r2SCAN meta-GGA predicts that Y3NbN4 in Cmmm, #65 has a wavelength (dip in reflectance) of 540 nm and a reflectance (dip in reflectance) of 15 %.

r2SCAN meta-GGA predicts that Ba3Sr3As4P2 in P-62m has a refractive indices for light polarised (across c) of 2.496 and a refractive indices for light polarised (along c) of 2.983.

r2SCAN meta-GGA gives ScTiPdPt in F-43m, #216 an electrons per atom (filled shells, Pt 5d) of 8.9 and a band centre from the Fermi level (filled shells, Pt 5d) of -4.17 eV.

r2SCAN+rVV10 predicts that C12H13CdNO6S2 in P21, #4 has a nearest neighbours (Cd–O) of 2.23 Å.

r2SCAN+rVV10 gives C18H26F12HgN2P2S2 in P-1, #2 an electrons per atom (filled shells, F 2p) of 5.6 and a band centre from the valence band top (filled shells, F 2p) of -5.05 eV.

r2SCAN meta-GGA predicts that Cu2HfTe2Se in C2/m, #12 has an energy of formation of -0.62 eV/atom.

r2SCAN+U gives Bi2MnSbO8 in Cmmm, #65 a states at the Fermi level of 0.19 per eV per atom.

r2SCAN meta-GGA gives TiCr6Mn2 in C2/m, #12 a states at the Fermi level of 0.42 per eV per atom.

r2SCAN+rVV10 gives C13H12ClN3O3S in P-1, #2 an energy above hull of 262 meV/atom, a cohesive energy of 4.93 eV/atom and a density of 1.64 g/cm³.

r2SCAN+U gives Co3O2F4 in P21/c, #14 an electron mass (along b) of 8.6 m_e and an electron mass (at 8° from a) of 22 m_e.

r2SCAN meta-GGA gives beta-SnWO4 a strongest infrared line of 861 cm-1, a strongest infrared line's intensity of 1478 km/mol, a total infrared intensity of 5124 km/mol and a highest polar longitudinal frequency of 972 cm-1.

r2SCAN+rVV10 predicts that ordered Mg0.5Cd0.5Se in Pmc21, #26 has an elastic constant (C11) of 73.9 GPa, an elastic constant (C12) of 44.4 GPa, an elastic constant (C13) of 38.0 GPa, an elastic constant (C22) of 72.6 GPa, an elastic constant (C23) of 37.7 GPa and an elastic constant (C33) of 81.7 GPa.

r2SCAN+rVV10 gives BaAsH in P21/m, #11 an electrons per atom (filled shells, H 1s) of 1.0 and a band centre from the valence band top (filled shells, H 1s) of -6.26 eV.

r2SCAN+rVV10 gives KAgB2Br8 in R-3, #148 a mean electron mass of 0.51 m_e.

r2SCAN+U gives BiMnSbO6 in P-31c, #163 a hole mass (in the ab plane) of 0.61 m_e and a hole mass (along c) of 0.52 m_e.

HSE06 hybrid DFT gives ScTiPd in P-62m, #189 a density of states within about 0.2 eV of the Fermi level of 0.531 states/eV per atom.

r2SCAN meta-GGA predicts that ZrRuB4 in Cmmm, #65 has a states at the Fermi level of 0.25 per eV per atom.

r2SCAN meta-GGA gives ordered Ba0.5Ca0.5N2 in C2, #5 ((001) plane strained biaxially by -3%) (remark: without LO-TO splitting) a top optical phonon of 1614 cm-1.

r2SCAN+U predicts that Tl2CdCoF6 in R-3m, #166 has an electron density of states mass of 0.60 m_e, an effective density of conduction states at 300 K of 1.2e+19 per cm³, a distance to the next conduction band of its spin of 0.20 eV, a hole mass of 46 m_e, a hole density of states mass of 21 m_e and an effective density of valence states at 300 K of 2.4e+21 per cm³.

r2SCAN+rVV10 predicts that Rb4AsCl in I41/amd, #141 has a hole mass (in the ab plane) of 4.9 m_e and a hole mass (along c) of 1.5 m_e.

r2SCAN meta-GGA predicts that Zr5As3S in P63/mcm, #193 has a width of hyperbolic range of 0.00 eV and a mean interband ε2 from 800 to 2500 nm of 39.

r2SCAN meta-GGA predicts that Zr4NbZn3 in P4/mmm has a plasma frequency of 3.70 eV, a rms Fermi velocity of 3.60 ×10⁵ m/s, a resistivity times mean free path of 13.8 ×10⁻¹⁶ Ω m², a lowest plasma frequency of 2.27 eV, a highest plasma frequency of 4.24 eV and a resistivity times mean free path along best axis of 10.8 ×10⁻¹⁶ Ω m².

r2SCAN meta-GGA predicts that Nb2AuSn in I4/mmm, #139 has a plasma frequency of 4.62 eV, a rms Fermi velocity of 6.93 ×10⁵ m/s, a resistivity times mean free path of 17.4 ×10⁻¹⁶ Ω m², a lowest plasma frequency of 3.41 eV, a highest plasma frequency of 5.12 eV and a resistivity times mean free path along best axis of 14.5 ×10⁻¹⁶ Ω m².

r2SCAN meta-GGA gives CeAuPb in P63/mmc, #194 a mean Bader charge (Ce) of 1.51 e, a mean Bader charge (Au) of -1.02 e and a mean Bader charge (Pb) of -0.49 e.

r2SCAN meta-GGA gives Fe5Ga3 in Cmmm, #65 a mean Bader basin volume (Fe) of 12.1 Å³ and a mean Bader basin volume (Ga) of 13.8 Å³.

r2SCAN meta-GGA gives Ti5C4N in Immm (+0.75% biaxial strain in the (010) plane) a volume of 10.1 Å³/atom.

r2SCAN with HSE06 band edges gives the Ag_i defect in 2H delafossite AgAlO2 (Δμ from equilibrium with the host's decomposition products) a formation energy with Fermi level at valence band top (charge +1) of 3.65 eV.

SG4 predicts that Ba2BiI in R-3m, #166 has a lowest optical phonon at the zone centre (negative if imaginary) of 53.09 cm⁻¹.

r2SCAN meta-GGA gives the (011) surface of CsB3O5 in P212121 (ending in O over CsB, from the bulk band edges) a surface electron affinity of 0.48 eV.

r2SCAN meta-GGA gives a (0001) slab of Ag8Cu in P-31m, #162 (6.9-Å-thick slab) a surface energy of 0.91 J/m2.

r2SCAN+U+rVV10 predicts that Mn4SiO4(TeO3)Br2 in P21/m, #11 has a net moment of 0.00 μB/atom.

r2SCAN meta-GGA gives Mg2Pd3 in C2/m, #12 an elastic constant (C44) of 63.9 GPa, an elastic constant (C55) of 37.5 GPa, an elastic constant (C66) of 57.6 GPa, an elastic constant (C15) of 15.2 GPa, an elastic constant (C25) of 12.8 GPa and an elastic constant (C35) of -33.3 GPa.